Calculated properties

Task: estimate the r²SCAN with HSE06 band edges result for Cl incorporated on the S sublattice (Cl_S) in pyrite-type CdS₂ (remark: further charges may be stable).
Answer: unpaired-spin count for q = 0 1 and unpaired-spin count for q = -1 0.00

Task: estimate the r²SCAN+rVV10 result for RuTeS [Pbca].
Answer: formation energy per atom -0.5 eV/atom